Simulation summary

Compound  Symmetry  Theory  Result
KTl2BiCl6  R3  r2SCAN shifted to the HSE06 gap + SOC  refractive index at 589 nm (across c) 2.04; refractive index at 589 nm (along c) 2.00
La₂BiH₃  C2/m, No. 12  r2SCAN shifted to the HSE06 gap + SOC  refractive index at 589 nm (at 14° from a) 3.19; refractive index at 589 nm (along b) 3.19; refractive index at 589 nm (at 39° from c) 3.66
CoFe₃(PO₄)₄  Pm, No. 6  r2SCAN+U shifted to the HSE06 gap  refractive index at 589 nm (along b) 1.88; refractive index at 589 nm (at 29° from a) 1.92; refractive index at 589 nm (at 30° from c) 2.06
K₂ReO₃  P6₃/mcm, No. 193  r2SCAN shifted to the HSE06 gap  refractive index at 589 nm (across c) 1.93; refractive index at 589 nm (along c) 2.46
Ca2Cu3O5  Immm  r2SCAN shifted to the HSE06 gap  refractive index at 589 nm (along a) 2.05; refractive index at 589 nm (along b) 3.09; refractive index at 589 nm (along c) 2.74
Cd₃Mn₂Te₅  I4̄m2, No. 119  r2SCAN+rVV10 shifted to the HSE06 gap  refractive index at 589 nm (across c) 2.96; refractive index at 589 nm (along c) 2.97
C₈H₅F  P2₁, No. 4  r2SCAN+rVV10 shifted to the HSE06 gap  refractive index at 589 nm (at 13° from a) 1.60; refractive index at 589 nm (along b) 1.94; refractive index at 589 nm (at 21° from c) 2.04
Sr₃SiAs₄  Pnma, No. 62  r2SCAN+rVV10 shifted to the HSE06 gap  refractive index at 589 nm (along a) 5.16; refractive index at 589 nm (along b) 4.90; refractive index at 589 nm (along c) 4.21
CdSb₂F₈  C2/m, No. 12  r2SCAN+rVV10 shifted to the HSE06 gap  refractive index at 589 nm (at 12° from c) 1.65; refractive index at 589 nm (at 29° from a) 1.72; refractive index at 589 nm (along b) 1.73
Cs₂NbAtBr₅  Fmm2, No. 42  r2SCAN+rVV10 shifted to the HSE06 gap  refractive index at 589 nm (along a) 2.27; refractive index at 589 nm (along b) 2.05; refractive index at 589 nm (along c) 2.27
C₁₂H₁₁N₅O  P2₁, No. 4  r2SCAN+rVV10 shifted to the HSE06 gap  refractive index at 589 nm (at 32° from c) 1.53; refractive index at 589 nm (at 33° from a) 2.09; refractive index at 589 nm (along b) 2.09
NaCd2GaS4  I-42m  r2SCAN shifted to the HSE06 gap  refractive index at 589 nm (across c) 2.30; refractive index at 589 nm (along c) 2.28